Calculations on tetragonal perovskite PbVO3 with the RPA on the spins' coupling (on r²SCAN+U's orbitals) yield an E_AFM − E_FM (RPA) of -17 meV per magnetic atom and a single-anion-mediated magnetic coupling from the RPA of -4.3 meV.